Simulation summary

We ran r²SCAN on Li2NiO2 in P-3m1 and found that its frequency of the lowest Γ-point optical mode (negative values denote imaginary frequencies) is 277.4 cm^-1.

We ran GGA-PBEsol on Sc3CuO6 in P-1 (+1.5% biaxial strain in the (010) plane) and found that its frequency of the lowest Γ-point optical mode (negative values denote imaginary frequencies) is 149.4 cm^-1.

We ran GGA-PBEsol on SnCd3Te4 in R-3m, rhombohedral and found that its frequency of the lowest Γ-point optical mode (negative values denote imaginary frequencies) is 39.53 cm^-1.

When MnV3Hf2 in R-3m, rhombohedral is calculated with PET-OMat-S (machine-learned potential), the frequency of the lowest Γ-point optical mode (negative values denote imaginary frequencies) is 124.3 cm^-1.

We ran HSE on Ca2PtGaO6 in R-3 (at 8 GPa) and found that its frequency of the lowest Γ-point optical mode (negative values denote imaginary frequencies) is 69.57 cm^-1.

We ran GGA-PBEsol on Co4AgTa in F-43m, cubic (in the TaRhCo4 lattice) and found that its frequency of the lowest Γ-point optical mode (negative values denote imaginary frequencies) is 139.3 cm^-1.

We ran vdW-DF3-opt2 on PtS2Cl2 in C2/m, monoclinic and found that its frequency of the lowest Γ-point optical mode (negative values denote imaginary frequencies) is 97.85 cm^-1.

We ran SevenNet-0+D3(BJ) (machine-learned potential) on silver tetrachlorogallate (AgGaCl4) in P-1, triclinic and found that its frequency of the lowest Γ-point optical mode (negative values denote imaginary frequencies) is 25.91 cm^-1.

When NaKS in P4/nmm is calculated with GGA-PBEsol, the frequency of the lowest Γ-point optical mode (negative values denote imaginary frequencies) is -78.52 cm^-1, the direction-averaged optical dielectric constant is 3.784 and the static refractive index n(0) averaged over directions is 1.945.

When SbI3Br2Cl6 in P-1, triclinic is calculated with rVV10, the frequency of the lowest Γ-point optical mode (negative values denote imaginary frequencies) is 36.21 cm^-1.

When Cd4Hg2S3Se3 in P3m1, trigonal is calculated with SevenNet-0 (machine-learned potential), the frequency of the lowest Γ-point optical mode (negative values denote imaginary frequencies) is 18.04 cm^-1.

We ran MACE-MPA-0 (machine-learned potential) on Al2Au2MgBa in P-3m1, trigonal and found that its frequency of the lowest Γ-point optical mode (negative values denote imaginary frequencies) is 53.62 cm^-1.

When HfZnO3 in R3c, rhombohedral is calculated with GGA-PBEsol, the frequency of the lowest Γ-point optical mode (negative values denote imaginary frequencies) is 78.72 cm^-1, the direction-averaged optical dielectric constant is 4.831, the static refractive index n(0) averaged over directions is 2.198 and the Δn (n_e − n_o) is -0.032.

We ran HSE06+D3(BJ) on ordered InSe0.75S0.25 in R3m, rhombohedral (P = 0.5 GPa) and found that its frequency of the lowest Γ-point optical mode (negative values denote imaginary frequencies) is 24.86 cm^-1.

We ran r²SCAN on PbSi4C4Sn in P3m1, trigonal and found that its frequency of the lowest Γ-point optical mode (negative values denote imaginary frequencies) is 29.02 cm^-1.

When ZnCd5SSe5 in R3, rhombohedral (+1% isotropic strain within the (0001) plane) is calculated with PET-OMAD-S (machine-learned potential), the frequency of the lowest Γ-point optical mode (negative values denote imaginary frequencies) is 36.16 cm^-1.

When SrGeP2O8 in C2/m, monoclinic (-0.5% uniaxial deformation along [010]) is calculated with GGA-PBEsol, the frequency of the lowest Γ-point optical mode (negative values denote imaginary frequencies) is 40.35 cm^-1, the direction-averaged optical dielectric constant is 3.011 and the static refractive index n(0) averaged over directions is 1.735.

We ran GGA-PBEsol on RbCsSe in P42/mmc, tetragonal and found that its frequency of the lowest Γ-point optical mode (negative values denote imaginary frequencies) is 39.62 cm^-1, its direction-averaged optical dielectric constant is 3.552 and its static refractive index n(0) averaged over directions is 1.885.

When KBiSeTe in R3m is calculated with PET-MAD-S 1.6 (machine-learned potential), the frequency of the lowest Γ-point optical mode (negative values denote imaginary frequencies) is 58.65 cm^-1.

We ran GGA-PBEsol on galena (lead monosulfide) (+2% isotropic strain within the (111) plane) and found that its frequency of the lowest Γ-point optical mode (negative values denote imaginary frequencies) is 46.24 cm^-1.

We ran PET-OMat-S+D3(BJ) (machine-learned potential) on Ag2TeI6 in R-3, rhombohedral and found that its frequency of the lowest Γ-point optical mode (negative values denote imaginary frequencies) is 23.24 cm^-1.

We ran GGA-PBEsol on Al7P2As2Sb3 in I-4m2 and found that its frequency of the lowest Γ-point optical mode (negative values denote imaginary frequencies) is 46.38 cm^-1.

We ran PET-OMat-S (machine-learned potential) on InNiF6 in R-3 and found that its frequency of the lowest Γ-point optical mode (negative values denote imaginary frequencies) is 123.7 cm^-1.

We ran GGA-PBEsol on Cu2SrTe2 in I4/mmm, tetragonal (-1.2% uniaxial deformation along [100]) and found that its frequency of the lowest Γ-point optical mode (negative values denote imaginary frequencies) is 39.58 cm^-1.